DFT results

| Compound | Symmetry | Method | Remark | Result |
|---|---|---|---|---|
| Hf3Sn2N2 | R-3m | r2SCAN meta-GGA | - | net moment per formula unit 0.00 μB |
| HoS | Fm-3m | HSE06 hybrid DFT | other calculations of this phase find no net moment | net magnetic moment 3.97 μB/formula unit |
| Mo3PbO8 | Immm | r2SCAN+rVV10 | another spin order may be lower | total spin moment 4.00 μB/formula unit |
| CaNiF4 | C2/c | r2SCAN+U | - | total magnetic moment 2.00 μB/formula unit |